Calculated properties

With MS2, we obtain for MnZrO₃ (space group R3c) ((0001) biaxial strain, ε∥ = +1.5%, ε⊥ = 0) a magnetic moment of 0.00 μB per atom.